Simulation summary

Br$_{6}$Hg$_{2}$Rb$_{2}$U (space group C2/m, No. 12) by r2SCAN+rVV10 → energy above the ground-state hull 123 meV/atom, atomization energy per atom 3.03 eV atom⁻¹, volumetric mass density 5.11 g/cm3, E$_{form}$ (SOC) -1.372 eV atom⁻¹